TO phonon, by material and method

B1 BaSe: calculated: HSE06 105 cm⁻¹; PBE0 105 cm⁻¹; BEEF-vdW 99 cm⁻¹; LDA 111 cm⁻¹; GGA-PBE 99.2 cm⁻¹; SCAN 107 cm⁻¹; r²SCAN 107 cm⁻¹; revPBE 93.1 cm⁻¹ | expt.: 100 cm⁻¹
rock-salt LiCl (Fm-3m): calculated: r2SCANh 192 cm⁻¹; GGA-PBEsol 206 cm⁻¹; PET-OMat, harmonic, on a structure that the potential relaxed and DFT didn't 170 cm⁻¹; r²SCAN 192 cm⁻¹; SCAN 199 cm⁻¹; PBE0 177 cm⁻¹; LDA 228 cm⁻¹; HSE06 175 cm⁻¹ | expt.: 191 cm⁻¹ (table mostly at 300 K); 191.1 cm⁻¹
rock-salt SnTe (Fm-3m): calculated: LDA 34.1 cm⁻¹; GGA-PBEsol 33.3 cm⁻¹; vdW-DF-cx 31.9 cm⁻¹; PET-OMAD, harmonic, on a structure that the potential relaxed and DFT didn't 31.5 cm⁻¹; revPBE+D3 48.9 cm⁻¹; AM05 21.5 cm⁻¹; PBEsol, harmonic, on the crystal relaxed again in that 33.8 cm⁻¹; PBE+D3 35.4 cm⁻¹ | expt.: 3.2 meV, or 25.8 cm⁻¹ (rock salt, 4 K)
rock-salt CoO: calculated: BEEF-vdW 298 cm⁻¹; HSE06 345 cm⁻¹; r2SCAN0 368 cm⁻¹; B3LYP 315 cm⁻¹; PET-OMat, harmonic, on a structure that the potential relaxed and DFT didn't 281 cm⁻¹; PBE0 345 cm⁻¹; r2SCANh 358 cm⁻¹; RPBE 293 cm⁻¹ | expt.: 349 cm⁻¹ (infrared); 347 cm⁻¹ (rock-salt, neutron scattering)
zinc-blende GaP (F-43m): calculated: GGA-PBE 345 cm⁻¹; LDA 365 cm⁻¹; r²SCAN 360 cm⁻¹; B3LYP 349 cm⁻¹; revPBE 339 cm⁻¹; GGA-PBEsol 357 cm⁻¹; HSE06 362 cm⁻¹; PBE0 364 cm⁻¹ | expt.: 366 cm⁻¹ (table mostly at 300 K); 367 cm⁻¹ (300 K); 45.33 meV, or 365.6 cm⁻¹ (zincblende, 4 K)
rock-salt LiH: calculated: PBE0 605 cm⁻¹; HSE06 607 cm⁻¹; GGA-PBEsol 621 cm⁻¹; GGA-PBE 584 cm⁻¹; r²SCAN 604 cm⁻¹; r2SCAN+D4 609 cm⁻¹; B3LYP 538 cm⁻¹; LDA 648 cm⁻¹ | expt.: 584 cm⁻¹ (table mostly at 300 K); 590 cm⁻¹ (6Li isotope, infrared reflectivity); 583.97 cm⁻¹
B2 CsBr: calculated: HSE06+D3 76.6 cm⁻¹; PBE0 60 cm⁻¹; r2SCAN-L 70.2 cm⁻¹; LDA 81.6 cm⁻¹; GGA-PBE 54.9 cm⁻¹; r²SCAN 69 cm⁻¹; GGA-PBEsol 68.7 cm⁻¹; HSE06 59.2 cm⁻¹ | expt.: 9.2 meV, or 74.2 cm⁻¹; 74 cm⁻¹ (infrared absorption maximum)
fluorite CdF2 (Fm-3m): calculated: vdW-DF2 197 cm⁻¹; revPBE 174 cm⁻¹; GGA-PBE 193 cm⁻¹; r2SCAN+D4 229 cm⁻¹; vdW-DF-cx 217 cm⁻¹; r²SCAN 224 cm⁻¹; revTPSS 216 cm⁻¹; HSE06 203 cm⁻¹ | expt.: 200 cm⁻¹ (fluorite, far-IR reflectance); 202 cm⁻¹ (fluorite, single crystal, 295 K); 209 cm⁻¹ (fluorite, 298 K)
CsCl-type TlBr (Pm-3m): calculated: PBE0 23 cm⁻¹; vdW-DF2 31.1 cm⁻¹; GGA-PBEsol 38.3 cm⁻¹; r²SCAN 33.4 cm⁻¹; BEEF-vdW 24.1 cm⁻¹; LDA 47.1 cm⁻¹; SCAN 32.8 cm⁻¹; vdW-DF3-opt2 43.5 cm⁻¹ | expt.: 43 cm⁻¹ (infrared reflectivity oscillator fit)
PbF2 (Fm-3m): calculated: HSE06 88.1 cm⁻¹; vdW-DF3-opt2 114 cm⁻¹; LDA 126 cm⁻¹; r²SCAN 105 cm⁻¹; PBE0 90.1 cm⁻¹; r2SCAN+D4 96.9 cm⁻¹; GGA-PBE 93.9 cm⁻¹; GGA-PBEsol 109 cm⁻¹ | expt.: 102 cm⁻¹ (fluorite, 298 K); 106 cm⁻¹ (fluorite, 298 K)
B2 CsCl: calculated: GGA-PBEsol 92.8 cm⁻¹; optB86b-vdW 102 cm⁻¹; optB88-vdW 102 cm⁻¹; PBE0 81.2 cm⁻¹; revPBE 51.8 cm⁻¹; LDA 111 cm⁻¹; r2SCANh 95.2 cm⁻¹; HSE06 80.2 cm⁻¹ | expt.: 99 cm⁻¹ (infrared reflectivity oscillator fit)
CaF2 (Fm-3m): calculated: LDA 278 cm⁻¹; HSE06 245 cm⁻¹; r²SCAN 262 cm⁻¹; GGA-PBEsol 249 cm⁻¹; HSE06+D3 264 cm⁻¹; r2SCAN+D4 266 cm⁻¹; PBE0 247 cm⁻¹; revPBE+D3 233 cm⁻¹ | expt.: 266 cm⁻¹ (infrared absorption maximum)
rock-salt EuTe (Fm-3m): calculated: r²SCAN 110 cm⁻¹; GGA-PBEsol 123 cm⁻¹; GGA-PBE 109 cm⁻¹; HSEsol 107 cm⁻¹; RPBE 97.7 cm⁻¹; r2SCAN+rVV10 116 cm⁻¹; PBE0 101 cm⁻¹; LDA 131 cm⁻¹ | expt.: 111.7 cm⁻¹ (2 K, IR measurements)
rock-salt EuS: calculated: PBE0 169 cm⁻¹; BLYP 170 cm⁻¹; GGA-PBEsol 221 cm⁻¹; LDA 236 cm⁻¹; r²SCAN 196 cm⁻¹; revPBE+D3 220 cm⁻¹; HSE06 169 cm⁻¹; r2SCANh 179 cm⁻¹ | expt.: 178 cm⁻¹ (300 K); 186.5 cm⁻¹ (cubic, 2 K, IR measurement)
CdO (Fm-3m): calculated: LDA 269 cm⁻¹; HSE06 249 cm⁻¹; GGA-PBE 228 cm⁻¹; GGA-PBEsol 253 cm⁻¹; r²SCAN 264 cm⁻¹; vdW-DF2 210 cm⁻¹; PBE0 250 cm⁻¹; revTPSS 268 cm⁻¹ | expt.: 32.5 meV, or 262 cm⁻¹; 270 cm⁻¹ (cubic)
cubic NbC: calculated: HSEsol 562 cm⁻¹; r2SCANh 522 cm⁻¹; HSE06 547 cm⁻¹; LDA 551 cm⁻¹; GGA-PBE 517 cm⁻¹; PBE0 549 cm⁻¹; GGA-PBEsol 541 cm⁻¹; PET-OMAD, harmonic, on a structure that the potential relaxed and DFT didn't 519 cm⁻¹ | expt.: 17 THz, or 567 cm⁻¹ (zone-centre optical mode, TO and LO not distinguished)